First-principles data

LaLuO₃ [R3̄]
functional: optPBE-vdW
cell volume V (hexagonal axes): 476.1 Å³
number of atoms in the cell: 30
volume per atom: 15.87 Å³

Zr₂NbIr [Ama2]
functional: r2SCAN+D3(BJ)-ATM
cell volume V (Z = 4): 297.5 Å³
volume per atom: 18.60 Å³

Sc₄ZrAlSi₄ [Amm2]
functional: PBE
cell volume V (Z = 4): 746.0 Å³

In₃AlP₃Sb [Amm2]
functional: LDA
cell volume V (16 atoms): 413.6 Å³

rock-salt SnS
functional: LDA
cell volume V: 183.7 Å³
number of formula units Z: 4
volume per atom: 22.96 Å³

Mn₃Co [Pm3̄m]
functional: r2SCAN
remark: doubtful: a missing or small moment may come from starting with too little spin, or none
cell volume V: 41.04 Å³
number of atoms in the cell: 4
volume per atom: 10.26 Å³

NbAuAl [P6̄m2]
functional: HSE06
cell volume V (3 atoms): 50.27 Å³
volume per atom: 16.76 Å³

Pb8CrTi7O24 [Pm-3m]
functional: HSE06
cell volume V: 479.2 Å³
number of atoms in the cell: 40
volume per atom: 11.98 Å³

CaNi₂Pd₂Ga₆ [Amm2]
functional: PET-OMat-S (machine-learned potential)
cell volume V: 359.4 Å³
number of formula units Z: 2

NiZr [Pm3̄m]
functional: r2SCAN
cell volume V (Z = 1): 32.54 Å³

Pb₁₆HgZr₁₅O₄₈ [R3]
functional: HSE06
cell volume V (hexagonal axes, 240 atoms): 3451 Å³

K₃ScSb₂S₆ [C2/m]
functional: r2SCAN+rVV10
cell volume V: 591.6 Å³
number of formula units Z: 2

In₅AlN₄Sb₂ [Pmm2]
functional: PET-OMat-S (machine-learned potential)
cell volume V (12 atoms): 241.5 Å³
volume per atom: 20.13 Å³

PtPdSi2 [P4/mmm]
functional: TM
cell volume V: 55.62 Å³
number of atoms in the cell: 4

TiSn3Te8 [P-3m1]
functional: PBE+D3(BJ)
cell volume V (Z = 1): 349.8 Å³
volume per atom: 29.15 Å³

ordered W₀.₅Mo₀.₅Si₂ [Cmme]
functional: CHGNet 0.3.0 (machine-learned potential)
cell volume V: 327.4 Å³
number of atoms in the cell: 24